First-principles data

RbAgSO4 (space group #159) by r2SCAN → me* (DOS) 0.58 m_0, NC (300 K) 1.1e+19 cm^-3, energy offset of the second conduction band from the first 0.95 eV, hole effective mass mh* 4.1 m_0, mh* (DOS) 14 m_0, VB effective density of states at 300 K 1.4e+21 cm^-3